First-principles data

Er2MnC4 [Ibam] was studied in PBE, where its cell volume (Z = 4) equals 355.9 Å³ and its volume per atom equals 12.71 Å³.
PtSe6Br2 [P-1] was studied in r2SCAN+rVV10, where its cell volume V (9 atoms) equals 243.1 Å³.
ZrTiO4 [P-4m2, no. 115] was studied in WC, where its cell volume (6 atoms) equals 62.64 Å³.
Within PBEsol, SiO2 [Pnma, no. 62] is found to have a cell volume V of 141.2 Å³ and a number of formula units Z of 4.
Rh2NiCuAl4 [Amm2, no. 38] was studied in r2SCAN, where its volume of the conventional unit cell equals 205.5 Å³ and its number of formula units Z equals 2.
anticotunnite Li2S was studied in PBEsol, where its unit cell volume (Z = 4) equals 168.4 Å³ and its volume per atom equals 14.04 Å³.
Within r2SCAN+D3(BJ)-ATM, HfZrTi2O8 [Cm, no. 8] is found to have a cell volume V of 316.9 Å³ and a number of formula units Z of 2.
Sc3B4S [R-3m, no. 166] was studied in r2SCAN, where its cell volume V (hexagonal axes, 24 atoms) equals 282.2 Å³ and its volume per atom equals 11.76 Å³.
PbS3 [P21/m, no. 11] was studied in rev-vdW-DF2, where its unit cell volume equals 202.4 Å³ and its number of atoms in the cell equals 8.
Within r2SCAN, Ca2TiO4 [Pmc21, no. 26] is found to have a cell volume (28 atoms) of 348.3 Å³ and a volume per atom of 12.44 Å³.
Within HSE06, AgInSn [C2/m] (remark: doubtful: it relaxed to a cell whose proportions differ from the given one's by over 8%) is found to have a cell volume of 299.7 Å³ and a number of formula units Z of 4.
Within PET-OMAD-S (machine-learned potential), hcp Nb [P63/mmc] is found to have a volume of the unit cell (2 atoms) of 36.10 Å³ and a volume per atom of 18.05 Å³.